First-principles data

PET-MAD corrected by r2SCAN, by thermodynamic integration run on ZrPt8 (I4/mmm) finished: melting temperature from a DFT-corrected interatomic potential = 1593 K, ΔH_fus (DFT-corrected potential) = 200.7 kJ/mol, solid-to-liquid volume change predicted by a DFT-corrected ML potential = 6.5 %